Simulation summary

| crystal | space group | case | functional | remark | result |
|---|---|---|---|---|---|
| La2Cu3 | Cmcm, No. 63 | - | r2SCAN meta-GGA | - | log moment slope with log volume 1.10; hydrostatic bulk modulus 55.1 GPa |
| VSb3Se8 | R-3m | - | v2-sregTM | - | magnetic moment 0.1 μB per atom |
| Cs2LiAlSb2 | Ibam, No. 72 | - | r2SCAN+rVV10 | - | electron density of states mass 0.65 m_e; effective density of conduction states at 300 K 1.3e+19 per cm³; distance to the next conduction band 0.55 eV; hole mass 1.3 m_e; hole density of states mass 2.5 m_e; effective density of valence states at 300 K 1e+20 per cm³ |
| AlAs3O9 | Cc, No. 9 | - | r2SCAN meta-GGA | - | static dielectric constant 7 |
| La2YB10O19 | C2, No. 5 | - | HSE06 hybrid DFT | - | calculated least direct gap 0.37 eV |
| SrTi2Pt2 | I4/mmm | - | r2SCAN meta-GGA | - | absorption of a small sphere in water (400 to 700 nm) 20 μm²/μm³; absorption of a small sphere in water (700 to 1350 nm) 7.6 μm²/μm³ |
| Cr2TaNbC4 | R-3m | R-3m order with 40% unlike pairs | DFT (PBEsol) | - | calculated band gap 0.0 eV |
| ZrTi2V | P4/mmm, No. 123 | - | r2SCAN meta-GGA | - | field gradient Vzz (Zr) -5.74 ×10²¹ V/m²; field gradient's asymmetry (Zr) 0.00; quadrupole coupling size (Zr) 24.4 MHz; highest NQR line (Zr) 7.33 MHz; field gradient Vzz (Ti) 1.25 ×10²¹ V/m²; field gradient's asymmetry (Ti) 0.00 |
| Ba2CuS3 | Cmcm | - | r2SCAN meta-GGA | - | bulk modulus 42 GPa |
| Ca2NiPd2 | Immm | (001) surface, no spin | r2SCAN meta-GGA | - | surface energy 0.9 J/m² |
| BaCuScS3 | Cmcm, No. 63 | - | r2SCAN meta-GGA | - | density 4.43 g/cm³; energy above competing phases -67 meV/atom; cohesive energy 5.02 eV/atom |
| La2NiSnO6 | P2_1/c, No. 14 | evaluated at temperature T = 300 K | r2SCAN+U | - | frequency below which heat is carried (50%) 50 cm-1; frequency below which heat is carried (90%) 166 cm-1 |
| cubic STO | - | Ru-for-Sr substitution (RuSr) | HSE06 hybrid DFT | The perfect crystal gains by a distortion that a defect or a carrier set off in the larger supercell, so it is probably unstable at 0 K, and these numbers are for the undistorted form | transition level above valence band (+1/0) 2.24 eV; transition level below conduction band (+1/0) 1.09 eV; transition level above valence band (0/-1) 3.27 eV; transition level below conduction band (0/-1) 0.07 eV; transition level above valence band (-1/-2) 3.32 eV; transition level below conduction band (-1/-2) 0.02 eV |
| niobium pentafluoride | Pnma, No. 62 | - | r2SCAN+rVV10 | - | hole mass (along b) 4.4 m_e; hole mass (along a) 32 m_e; hole mass (along c) 46 m_e |
| CoSbS | Pbca | at 600 K | r2SCAN meta-GGA | - | lattice thermal conductivity (a) 7.3 W/(m K); lattice thermal conductivity (b) 8.1 W/(m K); lattice thermal conductivity (c) 6.0 W/(m K) |
| CuC5NH5Cl3 | P-1 | - | r2SCAN+rVV10 | - | elastic constant (C44) 20.9 GPa; elastic constant (C55) 8.4 GPa; elastic constant (C66) 15.1 GPa; elastic constant (C14) -3.3 GPa; elastic constant (C15) -2.0 GPa; elastic constant (C16) 4.0 GPa |